Computed values

crystal, space group, functional, result
Nb6NiRh, "Pm-3, cubic", r2SCAN, states at the Fermi level per eV per atom of its element (Nb 4d) 0.69; states at the Fermi level per eV per atom of its element (Ni 3d) 1.22; states at the Fermi level per eV per atom of its element (Rh 4d) 0.33
Y2ScGe2, Immm, r2SCAN, states at the Fermi level per eV per atom of its element (Y 4d) 0.57; states at the Fermi level per eV per atom of its element (Sc 3d) 0.63; states at the Fermi level per eV per atom of its element (Ge 4s) 0.008; states at the Fermi level per eV per atom of its element (Ge 4p) 0.089
BaPd2Ga2, "I4/mmm, tetragonal", r2SCAN, states at the Fermi level per eV per atom of its element (Ba 5d) 0.48; states at the Fermi level per eV per atom of its element (Pd 4d) 0.26; states at the Fermi level per eV per atom of its element (Ga 4s) 0.071; states at the Fermi level per eV per atom of its element (Ga 4p) 0.61
Ca3Mg2Pd3, "P63/mcm, hexagonal", r2SCAN, states at the Fermi level per eV per atom of its element (Ca 3d) 0.39; states at the Fermi level per eV per atom of its element (Pd 4d) 0.10
HfZr2Ni2Pd2As4, "Pm, monoclinic", r2SCAN, states at the Fermi level per eV per atom of its element (Hf 5d) 0.15; states at the Fermi level per eV per atom of its element (Zr 4d) 0.21; states at the Fermi level per eV per atom of its element (Ni 3d) 0.16; states at the Fermi level per eV per atom of its element (Pd 4d) 0.063; states at the Fermi level per eV per atom of its element (As 4s) 0.004; states at the Fermi level per eV per atom of its element (As 4p) 0.068
LaCu2Zn, R-3m, r2SCAN, states at the Fermi level per eV per atom of its element (La 5d) 1.29; states at the Fermi level per eV per atom of its element (La 4f) 0.13; states at the Fermi level per eV per atom of its element (Cu 3d) 0.090; states at the Fermi level per eV per atom of its element (Zn 3d) 0.010
BaMgCu2Si2, "P-3m1, trigonal", r2SCAN, states at the Fermi level per eV per atom of its element (Ba 5d) 0.74; states at the Fermi level per eV per atom of its element (Cu 3d) 0.15; states at the Fermi level per eV per atom of its element (Si 3p) 0.74
SrCaSb2As2, Pm, r²SCAN+rVV10, states at the Fermi level per eV per atom of its element (Sr 4d) 0.17; states at the Fermi level per eV per atom of its element (Ca 3d) 0.15; states at the Fermi level per eV per atom of its element (Sb 5s) 0.027; states at the Fermi level per eV per atom of its element (Sb 5p) 0.29; states at the Fermi level per eV per atom of its element (As 4s) 0.021; states at the Fermi level per eV per atom of its element (As 4p) 0.27
AuCu3-type UIr3, -, r2SCAN, states at the Fermi level per eV per atom of its element (U 6d) 0.13; states at the Fermi level per eV per atom of its element (U 5f) 1.92; states at the Fermi level per eV per atom of its element (Ir 5d) 0.56
V4FeNi5, "P4/mmm, tetragonal", r2SCAN, states at the Fermi level per eV per atom of its element (V 3d) 0.98; states at the Fermi level per eV per atom of its element (Fe 3d) 0.53; states at the Fermi level per eV per atom of its element (Ni 3d) 0.47
YNiGaAl3, "Cmcm, orthorhombic", r2SCAN, states at the Fermi level per eV per atom of its element (Y 4d) 0.55; states at the Fermi level per eV per atom of its element (Ni 3d) 0.26; states at the Fermi level per eV per atom of its element (Ga 4s) 0.054; states at the Fermi level per eV per atom of its element (Ga 4p) 0.28; states at the Fermi level per eV per atom of its element (Al 3p) 0.21
Ti6Co5Pt, "Immm, orthorhombic", r2SCAN, states at the Fermi level per eV per atom of its element (Ti 3d) 0.99; states at the Fermi level per eV per atom of its element (Co 3d) 0.22; states at the Fermi level per eV per atom of its element (Pt 5d) 0.17
Mn5Co3, Cmmm, r2SCAN, states at the Fermi level per eV per atom of its element (Mn 3d) 0.19; states at the Fermi level per eV per atom of its element (Co 3d) 0.17
CaIrBO5, "P-1, triclinic", r2SCAN, states at the Fermi level per eV per atom of its element (Ca 3d) 0.013; states at the Fermi level per eV per atom of its element (Ir 5d) 0.77; states at the Fermi level per eV per atom of its element (B 2p) 0.008; states at the Fermi level per eV per atom of its element (O 2p) 0.13
VRhIr6, "P4/mmm, tetragonal", r2SCAN, states at the Fermi level per eV per atom of its element (V 3d) 0.70; states at the Fermi level per eV per atom of its element (Rh 4d) 1.33; states at the Fermi level per eV per atom of its element (Ir 5d) 0.74
Sr5Ca, "Pmmn, orthorhombic", r2SCAN, states at the Fermi level per eV per atom of its element (Sr 4d) 0.69; states at the Fermi level per eV per atom of its element (Ca 3d) 0.43
V3MoGa2C2, P3m1, r2SCAN, states at the Fermi level per eV per atom of its element (V 3d) 0.99; states at the Fermi level per eV per atom of its element (Mo 4d) 0.80; states at the Fermi level per eV per atom of its element (Ga 4s) 0.003; states at the Fermi level per eV per atom of its element (Ga 4p) 0.11; states at the Fermi level per eV per atom of its element (C 2p) 0.042
YPd4Au3O12, Im-3, r2SCAN, states at the Fermi level per eV per atom of its element (Y 4d) 0.069; states at the Fermi level per eV per atom of its element (Pd 4d) 1.03; states at the Fermi level per eV per atom of its element (Au 5d) 0.19; states at the Fermi level per eV per atom of its element (O 2p) 0.25
YRh2In2, "P21/m, monoclinic", r2SCAN, states at the Fermi level per eV per atom of its element (Y 4d) 0.50; states at the Fermi level per eV per atom of its element (Rh 4d) 0.53; states at the Fermi level per eV per atom of its element (In 5s) 0.058; states at the Fermi level per eV per atom of its element (In 5p) 0.43
Co4Ir3, Immm, r2SCAN, states at the Fermi level per eV per atom of its element (Co 3d) 1.20; states at the Fermi level per eV per atom of its element (Ir 5d) 0.83
BaCo2P2, I4/mmm, r2SCAN, states at the Fermi level per eV per atom of its element (Ba 5d) 0.36; states at the Fermi level per eV per atom of its element (Co 3d) 0.59; states at the Fermi level per eV per atom of its element (P 3p) 0.31
C40 tantalum digermanide, "P6422, hexagonal", r2SCAN, states at the Fermi level per eV per atom of its element (Ta 5d) 0.75; states at the Fermi level per eV per atom of its element (Ge 4s) 0.037; states at the Fermi level per eV per atom of its element (Ge 4p) 0.15
ScTi2Ru, "Immm, orthorhombic", r2SCAN, states at the Fermi level per eV per atom of its element (Sc 3d) 0.35; states at the Fermi level per eV per atom of its element (Ti 3d) 0.86; states at the Fermi level per eV per atom of its element (Ru 4d) 0.15
Mg2In5Bi4, P2/m, r²SCAN+rVV10, states at the Fermi level per eV per atom of its element (In 5s) 0.10; states at the Fermi level per eV per atom of its element (In 5p) 0.25; states at the Fermi level per eV per atom of its element (Bi 6s) 0.036; states at the Fermi level per eV per atom of its element (Bi 6p) 0.50